Q: What does PET-OMat-S (machine-learned potential) give for CuNiIn3 in P3m1, #156 (remark: without LO-TO splitting)?
A: The highest-frequency Γ mode without LO–TO splitting is 200 cm⁻¹.